First-principles data

Cs2AgF4 in #64 was studied in RPBE, where its cell volume V equals 711.8 Å³, its number of atoms in the cell equals 28 and its volume per atom equals 25.42 Å³.

Within r²SCAN, CaC2N2S2 in #15 is found to have a cell volume V (28 atoms) of 484.7 Å³.

Hf3V8Cr in #115 was studied in r²SCAN, where its cell volume V equals 192.8 Å³, its number of atoms in the cell equals 12 and its volume per atom equals 16.07 Å³.

MgZr2C in #166 was studied in HSE, where its cell volume V (hexagonal axes, Z = 3) equals 224.5 Å³.